Calculated properties

crystal; symmetry; functional; per-axis rms displacement of Ni atoms from equilibrium at 298 K [Å]; per-axis rms displacement of Ge atoms from equilibrium at 298 K [Å]; per-axis rms displacement of F atoms from equilibrium at 298 K [Å]
NiGeF6; P-31c; r2SCAN+U; 0.077; 0.069; 0.095